Y<sub>2</sub>OS<sub>2</sub> (space group P2<sub>1</sub>/c), at 600 K | r²SCAN | lattice thermal conductivity (a): 1.9 W/(m K) | lattice thermal conductivity (b): 2.4 W/(m K) | lattice thermal conductivity (c): 2.0 W/(m K)
NiTaO<sub>4</sub> (space group P2/c), at 600 K | r2SCAN+U | lattice thermal conductivity (a): 4.1 W/(m K) | lattice thermal conductivity (b): 3.2 W/(m K) | lattice thermal conductivity (c): 4.0 W/(m K)
hexagonal perovskite Ba<sub>5</sub>Ta<sub>4</sub>O<sub>15</sub>, at 600 K | r²SCAN | lattice thermal conductivity (a): 2.3 W/(m K) | lattice thermal conductivity (b): 2.3 W/(m K) | lattice thermal conductivity (c): 1.5 W/(m K)
Sc2AlMoO6 (space group R3), at 300 K | r2SCAN+U | lattice thermal conductivity (a): 13 W/(m K) | lattice thermal conductivity (b): 13 W/(m K) | lattice thermal conductivity (c): 13 W/(m K)
BaSrMgTeO<sub>6</sub> (space group F-43m), at 300 K | r²SCAN | lattice thermal conductivity: 2.4 W/(m K) | isotopically pure lattice thermal conductivity: 2.4 W/(m K) | lattice thermal conductivity in 100 nm grains: 2.2 W/(m K) | lattice thermal diffusivity: 0.95 mm²/s | isochoric heat capacity: 2.53 MJ/(m³ K) | heat capacity weighted anharmonic linewidth percent of frequency: 3.3
CuIn<sub>3</sub>P<sub>2</sub>S<sub>2</sub> (space group P-4m2), at 300 K | r²SCAN | lattice thermal conductivity (a): 8.7 W/(m K) | lattice thermal conductivity (b): 8.7 W/(m K) | lattice thermal conductivity (c): 6.5 W/(m K)
alpha-TiNI (space group Pmmn), at 600 K | r2SCAN+rVV10 | lattice thermal conductivity (a): 6.3 W/(m K) | lattice thermal conductivity (b): 6.6 W/(m K) | lattice thermal conductivity (c): 0.74 W/(m K)
Al2GeO4F2 (space group Pnma), at 600 K | r²SCAN | lattice thermal conductivity: 9.5 W/(m K) | isotopically pure lattice thermal conductivity: 9.6 W/(m K) | lattice thermal conductivity in 100 nm grains: 6.7 W/(m K) | lattice thermal diffusivity: 2.6 mm²/s | isochoric heat capacity: 3.65 MJ/(m³ K) | heat capacity weighted anharmonic linewidth percent of frequency: 1.7